Simulation summary

## NiInGaTe₄ (I-4)
MACE-MPA-0 (machine-learned potential) results
cell volume V: 436.0 Å³
number of atoms in the cell: 14

## W2MoTe6 (Cm)
r2SCAN+rVV10 results
unit cell volume: 467.8 Å³
number of formula units Z: 2
volume per atom: 25.99 Å³

## TmIr₃Ge₇ (R-3c)
r2SCAN results
unit cell volume (hexagonal axes, 66 atoms): 1102 Å³
volume per atom: 16.70 Å³

## TiNb₂ (I4/mmm)
N12 results
cell volume (6 atoms): 103.7 Å³

## Sr3MnN3H (P21/m)
r2SCAN results
volume of the unit cell: 262.9 Å³
number of atoms in the cell: 16

## GaIn₂P₂As (P3m1)
optB86b-vdW results
cell volume V: 150.3 Å³
number of formula units Z: 1
volume per atom: 25.05 Å³

## CeAu₂Al₂ (P4/nmm)
r2SCAN results
conventional cell volume (Z = 2): 204.0 Å³

## Li₂ZnCl₂Br₂ (Cmmm)
PBEsol results
volume of the unit cell: 284.4 Å³
number of formula units Z: 2
volume per atom: 20.32 Å³